Calculated properties

Calculations on Li5BiS4 (space group No. 166) with DFT (r2SCAN) yield a cell volume (hexagonal axes, 60 atoms) of 1106 Å³.

With DFT (PBE), we obtain for CrCo10Cu4Sn5 (space group No. 166) a cell volume (hexagonal axes) of 793.2 Å³ and a number of formula units Z of 3.

With DFT (r2SCAN), we obtain for ReB2-type manganese diboride a cell volume of 46.02 Å³ and a number of atoms in the cell of 6.

Calculations on YHfCu4Al2 (space group No. 187) with DFT (PBEsol) yield a cell volume of 126.1 Å³, a number of atoms in the cell of 8 and a volume per atom of 15.76 Å³.

Calculations on RaPd2As2 (space group No. 123) with DFT (r2SCAN) yield a cell volume of 116.6 Å³ and a number of atoms in the cell of 5.

With PET-OMAD-S (machine-learned potential), we obtain for SnI2 (tin diiodide) (space group No. 136) a cell volume (6 atoms) of 254.3 Å³.

With r2SCAN+rVV10, we obtain for Pb31GeSe32 (space group R3m) a cell volume (hexagonal axes, Z = 3) of 5556 Å³.

With DFT (PBEsol), we obtain for cubic perovskite calcium tin oxide a cell volume of 65.13 Å³ and a number of atoms in the cell of 5.

With DFT (r2SCAN), we obtain for Pt5Al (space group No. 12) a cell volume (Z = 2) of 179.9 Å³.

Calculations on Nb2Au3Cd2 (space group No. 139) with r2SCAN+rVV10 yield a cell volume of 256.2 Å³ and a number of atoms in the cell of 14.

Calculations on TiTaNiAl5 (space group No. 123) with DFT (PBEsol) yield a cell volume of 120.0 Å³ and a number of atoms in the cell of 8.

Calculations on TiTaNb5Ru7 (space group No. 38) with PET-MAD-S 1.6 (machine-learned potential) yield a cell volume (Z = 2) of 439.9 Å³.

Calculations on Li2SrTiSe4 (space group No. 121) with DFT (r2SCAN) yield a cell volume (16 atoms) of 396.2 Å³.

Calculations on α-MnMoO4-type chromium orthovanadate (space group No. 12) with DFT (r2SCAN) yield a cell volume (Z = 8) of 564.1 Å³ and a volume per atom of 11.75 Å³.

With DFT (r2SCAN), we obtain for Ge3Ir2Te3 (space group No. 148) a cell volume (hexagonal axes, 96 atoms) of 2194 Å³.

Calculations on SrAgSi (space group No. 194) with r2SCAN+SOC yield a cell volume of 151.4 Å³ and a number of formula units Z of 2.

Calculations on Lu3Pt4Ge4 (space group No. 71) with DFT (r2SCAN) yield a cell volume (22 atoms) of 394.9 Å³.

With DFT (PBEsol), we obtain for ZrSi5N8 (space group No. 82) a cell volume (28 atoms) of 294.8 Å³.

Calculations on rock-salt gallium(III) phosphide with DFT (PBEsol) yield a cell volume (Z = 4) of 131.5 Å³.

Calculations on rock-salt germanium monosulfide with DFT (r2SCAN) yield a cell volume of 156.5 Å³ and a number of atoms in the cell of 8.

With DFT (r2SCAN), we obtain for TaVSi (space group Pnma) a cell volume of 173.6 Å³ and a number of atoms in the cell of 12.

Calculations on AgIn3As2S2 (space group P-4m2) with rSCAN yield a cell volume of 211.2 Å³, a number of formula units Z of 1 and a volume per atom of 26.40 Å³.

With hybrid DFT (HSE06), we obtain for La3P2S (space group No. 71) a cell volume (Z = 2) of 321.2 Å³ and a volume per atom of 26.77 Å³.

With r2SCAN+U, we obtain for Li2Cr2Si4O11 (space group No. 2) a cell volume of 426.4 Å³ and a number of atoms in the cell of 38.